{"formula": "triclinic Ta2InBiO8", "sg": "P-1", "case": "at 300 kelvin", "xc": "DFT (r2SCAN)", "phonon frequency below which 50% of the heat is carried [cm^-1]": 51, "phonon frequency below which 90% of the heat is carried [cm^-1]": 287}
{"formula": "trigonal AlCdIO6", "sg": "P-31c", "case": "at 600 kelvin", "xc": "DFT (r2SCAN)", "phonon frequency below which 50% of the heat is carried [cm^-1]": 70, "phonon frequency below which 90% of the heat is carried [cm^-1]": 279}
{"formula": "AgCuF6", "sg": "P312", "case": "at 600 K", "xc": "DFT (r2SCAN)", "phonon frequency below which 50% of the heat is carried [cm^-1]": 66, "phonon frequency below which 90% of the heat is carried [cm^-1]": 132}
{"formula": "rhombohedral Ti8C5", "sg": "R-3m", "case": "at 300 kelvin", "xc": "DFT (r2SCAN)", "phonon frequency below which 50% of the heat is carried [cm^-1]": 132, "phonon frequency below which 90% of the heat is carried [cm^-1]": 208}
{"formula": "cubic Al2Co3Si3O12", "sg": "Ia-3d", "case": "at 300 kelvin", "xc": "r²SCAN+U", "phonon frequency below which 50% of the heat is carried [cm^-1]": 120, "phonon frequency below which 90% of the heat is carried [cm^-1]": 510}
{"formula": "Y6MoO12", "sg": "R-3", "case": "at 300 K", "xc": "DFT (r2SCAN)", "phonon frequency below which 50% of the heat is carried [cm^-1]": 61, "phonon frequency below which 90% of the heat is carried [cm^-1]": 173}
{"formula": "tetragonal ZnPrSbO", "sg": "P4/nmm", "case": "at 300 kelvin", "xc": "DFT (r2SCAN)", "phonon frequency below which 50% of the heat is carried [cm^-1]": 52, "phonon frequency below which 90% of the heat is carried [cm^-1]": 343}
{"formula": "BaIn(BO3)F2", "sg": "P63/m", "case": "at 300 K", "xc": "DFT (r2SCAN)", "phonon frequency below which 50% of the heat is carried [cm^-1]": 56, "phonon frequency below which 90% of the heat is carried [cm^-1]": 307}
{"formula": "γ-BaP2O6", "case": "at 600 kelvin", "xc": "DFT (r2SCAN)", "phonon frequency below which 50% of the heat is carried [cm^-1]": 70}
{"formula": "trigonal PdK2C2", "sg": "P-3m1", "case": "at 300 kelvin", "xc": "DFT (r2SCAN)", "phonon frequency below which 50% of the heat is carried [cm^-1]": 71}
{"formula": "tetragonal InTlSe2", "case": "at 300 kelvin", "xc": "r²SCAN+rVV10", "phonon frequency below which 50% of the heat is carried [cm^-1]": 44, "phonon frequency below which 90% of the heat is carried [cm^-1]": 123}
{"formula": "InVO(PO4)", "sg": "P-1", "case": "at 300 K", "xc": "r²SCAN+U", "phonon frequency below which 50% of the heat is carried [cm^-1]": 58, "phonon frequency below which 90% of the heat is carried [cm^-1]": 207}